Calculated properties

| Formula | Symmetry | Theory | Remark | Lattice constant c [Å] | Longest distance from Cu to its first shell of neighbours [Å] |
|---|---|---|---|---|---|
| Li₈Cu | I4/mmm | r²SCAN | doubtful | 4.139 | 2.822 |